First-principles data

formula & space group & system & method & remark & result \\
\hline
cubic CaTiO3 & Pm-3m & electrons & HSE06 with spin–orbit coupling & - & peak thermoelectric power factor per relaxation time at 300 K 20 ×10¹⁰ W/(m K² s); peak thermoelectric power factor per relaxation time at 600 K 61 ×10¹⁰ W/(m K² s); peak thermoelectric power factor per relaxation time at 900 K 100 ×10¹⁰ W/(m K² s) \\
wurtzite AlSb & - & negative charge carriers (e⁻) & HSE06 with spin–orbit coupling & - & peak thermoelectric power factor per relaxation time at 300 K 50 ×10¹⁰ W/(m K² s); peak thermoelectric power factor per relaxation time at 600 K 110 ×10¹⁰ W/(m K² s); peak thermoelectric power factor per relaxation time at 900 K 170 ×10¹⁰ W/(m K² s) \\
Zn$_{4}$OS$_{3}$ & P$\bar{4}$3m & valence-band holes & r2SCAN with spin–orbit coupling & - & peak thermoelectric power factor per relaxation time at 300 K 21 ×10¹⁰ W/(m K² s); peak thermoelectric power factor per relaxation time at 600 K 66 ×10¹⁰ W/(m K² s); peak thermoelectric power factor per relaxation time at 900 K 110 ×10¹⁰ W/(m K² s) \\
GaSnF5 & C2/c & electrons & r2SCAN with spin–orbit coupling & - & peak thermoelectric power factor per relaxation time at 300 K 9.0 ×10¹⁰ W/(m K² s); peak thermoelectric power factor per relaxation time at 600 K 27 ×10¹⁰ W/(m K² s); peak thermoelectric power factor per relaxation time at 900 K 49 ×10¹⁰ W/(m K² s) \\
Tl$_{2}$Se$_{3}$ & C2/c & valence-band holes & r2SCAN with spin–orbit coupling & The undoped crystal's own electrons and holes change the coefficient by 10 μV/K or more up to 10¹⁸ per cm³ at 600 K and up to 10¹⁹ at 900 K, and the second set's often at heavier doping and lower temperature too. Those values, of which some even have their sign reversed, hang on the gap, and on giving electrons and holes the same relaxation time. r2SCAN usually makes a gap too narrow. HSE06 gives these bands a gap of 0.97 eV & peak thermoelectric power factor per relaxation time at 300 K 15 ×10¹⁰ W/(m K² s); peak thermoelectric power factor per relaxation time at 600 K 38 ×10¹⁰ W/(m K² s); peak thermoelectric power factor per relaxation time at 900 K 52 ×10¹⁰ W/(m K² s) \\
clinopyroxene NaScGe2O6 & - & electrons in the conduction band & HSE06 with spin–orbit coupling & - & peak thermoelectric power factor per relaxation time at 300 K 2.8 ×10¹⁰ W/(m K² s); peak thermoelectric power factor per relaxation time at 600 K 7.8 ×10¹⁰ W/(m K² s); peak thermoelectric power factor per relaxation time at 900 K 14 ×10¹⁰ W/(m K² s) \\
Ag2GaAlTe4 & I-4 & electrons & HSE06 with spin–orbit coupling & - & maximum S²σ/τ at 300 K for abs(S) ≥ 100 μV/K 1.4 ×10¹⁰ W/(m K² s); maximum S²σ/τ at 600 K for abs(S) ≥ 100 μV/K 12 ×10¹⁰ W/(m K² s) \\
Ag3BiS3 & R3c & holes & HSE06 with spin–orbit coupling & - & peak thermoelectric power factor per relaxation time at 300 K 3.0 ×10¹⁰ W/(m K² s); peak thermoelectric power factor per relaxation time at 600 K 8.2 ×10¹⁰ W/(m K² s); peak thermoelectric power factor per relaxation time at 900 K 14 ×10¹⁰ W/(m K² s) \\
C4H6AgN3O3S & P-1 & electrons in the conduction band & r2SCAN with spin–orbit coupling & - & peak thermoelectric power factor per relaxation time at 300 K 7.1 ×10¹⁰ W/(m K² s); peak thermoelectric power factor per relaxation time at 600 K 13 ×10¹⁰ W/(m K² s); peak thermoelectric power factor per relaxation time at 900 K 15 ×10¹⁰ W/(m K² s) \\
SiO$_{2}$ & C222$_{1}$ & negative charge carriers (e⁻) & HSE06 with spin–orbit coupling & - & peak thermoelectric power factor per relaxation time at 300 K 3.1 ×10¹⁰ W/(m K² s); peak thermoelectric power factor per relaxation time at 600 K 8.6 ×10¹⁰ W/(m K² s); peak thermoelectric power factor per relaxation time at 900 K 16 ×10¹⁰ W/(m K² s) \\
K$_{4}$BeAs$_{2}$ & R$\bar{3}$m & valence-band holes & r2SCAN with spin–orbit coupling & The undoped crystal's own electrons and holes change the coefficient by 10 μV/K or more up to 10¹⁸ per cm³ at 900 K, and the second set's often at heavier doping and lower temperature too. Those values hang on the gap, and on giving electrons and holes the same relaxation time. r2SCAN usually makes a gap too narrow. HSE06 gives these bands a gap of 1.55 eV; The holes are so heavy that they may hop rather than move in bands, which the calculation assumes & peak thermoelectric power factor per relaxation time at 300 K 16 ×10¹⁰ W/(m K² s); peak thermoelectric power factor per relaxation time at 600 K 17 ×10¹⁰ W/(m K² s); peak thermoelectric power factor per relaxation time at 900 K 17 ×10¹⁰ W/(m K² s) \\
Rb$_{6}$OBr$_{4}$ & R$\bar{3}$c & negative charge carriers (e⁻) & r2SCAN with spin–orbit coupling & - & peak thermoelectric power factor per relaxation time at 300 K 2.6 ×10¹⁰ W/(m K² s); peak thermoelectric power factor per relaxation time at 600 K 7.1 ×10¹⁰ W/(m K² s); peak thermoelectric power factor per relaxation time at 900 K 13 ×10¹⁰ W/(m K² s) \\